Computed values

compound, symmetry, method, net spin moment [μB per atom]
Sr2AlO4, "I4/mmm, no. 139", DFT-r2SCAN, 0.1
Rb3HgF6, P21/c, DFT-r2SCAN, 0.0